- monoclinic NaNbSiO5 in Cc: at 0 K, r²SCAN maximum clamped Pockels coefficient r^S 40.68 pm/V, clamped n³r along the optimal direction 331.7 pm/V, highest ratio of constant-strain n³r to relative permittivity along the field 11.34 pm/V
- defect chalcopyrite CdGa2Se4: at 0 K, r²SCAN maximum clamped Pockels coefficient r^S 4.49 pm/V, clamped n³r along the optimal direction 75.4 pm/V, highest ratio of constant-strain n³r to relative permittivity along the field 7.69 pm/V
- monoclinic CsWO3F in Cm: at 0 K, r²SCAN maximum clamped Pockels coefficient r^S 38.32 pm/V, clamped n³r along the optimal direction 297.3 pm/V, highest ratio of constant-strain n³r to relative permittivity along the field 16.70 pm/V
- monoclinic Ca(OH)Br in C2/m: at 0 K, the Pockels tensor maximum clamped Pockels coefficient r^S 0.00 pm/V, highest ratio of constant-strain n³r to relative permittivity along the field 0.00 pm/V, clamped n³r along the optimal direction 0.0 pm/V
- triclinic Na6Nb3SbO4(PO4)6 in P1: at 0 K, r²SCAN maximum clamped Pockels coefficient r^S 18.68 pm/V, clamped n³r along the optimal direction 116.2 pm/V, highest ratio of constant-strain n³r to relative permittivity along the field 6.59 pm/V
- orthorhombic SrSb2O2(CO3)2 in Ccc2: at 0 K, PBEsol maximum clamped Pockels coefficient r^S 12.89 pm/V, largest product of refractive index cubed and clamped Pockels coefficient 107.0 pm/V, highest ratio of constant-strain n³r to relative permittivity along the field 7.84 pm/V
- low kalsilite (KAlSiO4): at 0 K, r²SCAN maximum clamped Pockels coefficient r^S 0.88 pm/V, highest ratio of constant-strain n³r to relative permittivity along the field 0.49 pm/V, clamped n³r along the optimal direction 3.2 pm/V